Task: estimate the LDA result for BaLiTeF in P4/nmm.
Answer: unit cell volume (8 atoms) 182.9 Å³

Q: What does HSE03 give for Ga₂Al₃La₆Ge in C2, monoclinic?
A: The unit cell volume (Z = 2) is 688.6 Å³ and the volume per atom is 28.69 Å³.

Task: estimate the PBEsol result for Sn₃V₅Sb in P6₃/mcm, hexagonal.
Answer: cell volume (18 atoms) 303.5 Å³

Q: What does r2SCAN give for AlYS₃ in Pnma, orthorhombic?
A: The cell volume V (Z = 4) is 422.0 Å³.

Task: estimate the PET-OMat-S (machine-learned potential) result for Pt₂UGe₂ in I4/mmm, tetragonal.
Answer: unit cell volume (10 atoms) 185.1 Å³

Q: What does PBE give for hexagonal close-packed Pt?
A: The volume of the conventional unit cell (2 atoms) is 31.37 Å³.

Task: estimate the LDA result for UPdSb2 in P4/nmm (remark: not the ground state).
Answer: unit cell volume (Z = 2) 170.8 Å³

Q: What does CHGNet 0.3.0 (machine-learned potential) give for rutile MoO₂?
A: The unit cell volume (6 atoms) is 73.21 Å³ and the volume per atom is 12.20 Å³.

Task: estimate the r2SCAN result for GaAu₅Ca in I-4m2, tetragonal.
Answer: volume of the unit cell (14 atoms) 267.3 Å³ and volume per atom 19.09 Å³

Q: What does HSE06 give for Au₂Nb₃Ta in Imma, orthorhombic?
A: The cell volume V is 423.4 Å³ and the number of formula units Z is 4.

Task: estimate the PET-OMat-S (machine-learned potential) result for La3CuPbS7 in P63.
Answer: unit cell volume 581.8 Å³ and number of atoms in the cell 24

Q: What does PBEsol give for Co₂FeSi₆ in P-3m1, trigonal?
A: The unit cell volume (9 atoms) is 113.1 Å³.

Q: What does r2SCAN give for Mo2WPt6Cu3 in Cmmm?
A: The unit cell volume is 343.4 Å³ and the number of formula units Z is 2.

Task: estimate the r2SCAN result for Cu₃Ir₂Pt in P-6m2, hexagonal.
Answer: cell volume V (Z = 1) 80.03 Å³

Q: What does r2SCAN give for AlTlO₂ in Ima2, orthorhombic?
A: The unit cell volume is 239.2 Å³, the number of formula units Z is 4 and the volume per atom is 14.95 Å³.

Task: estimate the r2SCAN+rVV10 result for U₃HgRb₂Se₈ in P1, triclinic.
Answer: unit-cell volume (14 atoms) 483.8 Å³ and volume per atom 34.56 Å³

Task: estimate the PBEsol result for InAl₃Mo₂Sc in Fmm2, orthorhombic.
Answer: cell volume V (28 atoms) 478.3 Å³

Q: What does MACE-MPA-0 (machine-learned potential) give for Mg8SeTe7 in Pmm2?
A: The unit cell volume is 531.5 Å³ and the number of atoms in the cell is 16.

Q: What does SevenNet-l3i5 (machine-learned potential) give for AlZn₂SrSi in C2, monoclinic?
A: The volume of the conventional unit cell is 199.8 Å³ and the number of formula units Z is 2.

Task: estimate the r2SCAN result for CoMoP in Pnma, orthorhombic.
Answer: unit-cell volume 143.4 Å³, number of formula units Z 4 and volume per atom 11.95 Å³

Q: What does PBE give for HfZr3Se8 in Pmm2?
A: The conventional cell volume (12 atoms) is 290.2 Å³.

Q: What does r2SCAN give for Ti3V2Sn3 in P63/mcm?
A: The cell volume is 291.7 Å³ and the number of formula units Z is 2.

Q: What does PET-OMAD-S (machine-learned potential) give for K2Te in Fm-3m?
A: The cell volume is 530.0 Å³ and the number of atoms in the cell is 12.

Q: What does HSE06 give for CaLa2AgAl3Ge2 in Amm2?
A: The conventional cell volume is 409.1 Å³, the number of atoms in the cell is 18 and the volume per atom is 22.73 Å³.

Task: estimate the MS2 result for SnHfSr₂O₆ in C2/m, monoclinic.
Answer: volume of the conventional unit cell (Z = 2) 268.6 Å³

Q: What does r2SCAN+U give for CeZnB5O10 in P21/c?
A: The volume of the unit cell (Z = 4) is 631.7 Å³.

Task: estimate the PBEsol result for L12 Au₃Pd.
Answer: conventional cell volume 65.32 Å³, number of atoms in the cell 4 and volume per atom 16.33 Å³

Q: What does r2SCAN give for ZnSn₂PbSe₄ in Cm, monoclinic?
A: The volume of the unit cell (16 atoms) is 458.4 Å³.

Q: What does r2SCAN give for AuPd₆Ba₁₂ in Im-3, cubic?
A: The cell volume (38 atoms) is 1492 Å³ and the volume per atom is 39.26 Å³.

Task: estimate the PBEsol result for RuTlCsBr₆ in P4₂/mmc, tetragonal.
Answer: unit-cell volume 540.8 Å³ and number of atoms in the cell 18

Q: What does PBEsol give for Zn₂Pt in Fm-3m, cubic?
A: The conventional cell volume is 203.9 Å³ and the number of formula units Z is 4.

Q: What does r2SCAN give for Ag2ScO2 in P-3m1?
A: The unit cell volume is 73.35 Å³ and the number of formula units Z is 1.